Formula & Symmetry & Case & Theory & Remark & Result \\
\hline
Ra2BiIrO6 & Fm-3m, cubic & iridium-193 Mössbauer spectra & r²SCAN & - & δ_IS (Ir, rel. to Ir metal) -0.32 mm/s \\
Sr4BiNTe & I4mm, tetragonal & - & r²SCAN + SOC & The undoped crystal's own electrons and holes change the coefficient by 10 μV/K or more up to 10¹⁸ per cm³ at 900 K, and the second set's often at heavier doping and lower temperature too. Those values hang on the gap, and on giving electrons and holes the same relaxation time. r2SCAN usually makes a gap too narrow. HSE06 gives these bands a gap of 0.94 eV & ratio of electrical conductivity to relaxation time at 600 K without doping 0.0028 ×10¹⁸ per Ω m s; ratio of electrical conductivity to relaxation time at 900 K without doping 0.054 ×10¹⁸ per Ω m s \\
CaBe2N2 & I4/mcm, tetragonal & - & r²SCAN, Reuss's bound at 300 K & - & Reuss bulk modulus K_R at 300 K (r2SCAN) 93.9 GPa \\
monoclinic ZrO2 & P21/c & Nb on Zr's site next to a vacancy of Zr & PBE0 & v_Zr can rearrange into a lower defect & pairing energy (Nb_Zr (q = +1) + Vac_Zr (q = -4) -> (Nb_Zr–Vac_Zr) (q = -3), > 0 is attractive) 1.20 eV; pairing energy (Nb_Zr (q = 0) + Vac_Zr (q = -4) -> (Nb_Zr–Vac_Zr) (q = -4), > 0 is attractive) 0.33 eV \\
In2ZnGeN4 & Pm, monoclinic & on the lattice of In2ZnSnN4 & MACE-MPA-0 (machine-learned potential) & without LO-TO splitting & highest optical phonon frequency at Γ 590 1/cm \\
KN3 (100) deposited on SrZn2P2 (0001) & - & - & r²SCAN+rVV10 with HSE06 band edges & - & valence band lineup (KN3 measured from SrZn2P2) -2.66 eV; conduction band lineup (KN3 measured from SrZn2P2) 1.41 eV \\
V6GeSi & Pm-3, cubic & - & r²SCAN & - & ⟨μ_spin(V)⟩ including induced moments 0.23 μ_B \\
AgMgF3 & R-3c, rhombohedral & - & r²SCAN & - & mass density 5.27 g cm⁻³; energy relative to competing phases -11 meV/atom; atomisation energy per atom 4.22 eV/atom \\